First-principles data

With fully quasi-harmonic phonons in HSE06 (with r2SCAN's k-mesh correction), we obtain for double perovskite NaLa$_2$TaO$_6$ a mean linear thermal expansivity at room temperature from fully quasi-harmonic HSE06 phonons of 12.5 10⁻⁶/K.